When Ba₂Pd₆ZnBi in C2/m, no. 12 is calculated with r²SCAN, the cell volume V is 468.2 Å³ and the number of atoms in the cell is 20.

We ran r²SCAN+D4 on SbAsS3 in Pnma and found that its volume of the unit cell is 477.2 Å³ and its number of formula units Z is 4.

We ran PET-MAD-S 1.6 (machine-learned potential) on CaSrF2 in R-3m and found that its conventional cell volume (hexagonal axes) is 261.8 Å³ and its number of formula units Z is 3.

We ran SG4 on Sc2AsSe in C2/m and found that its unit-cell volume (8 atoms) is 157.3 Å³.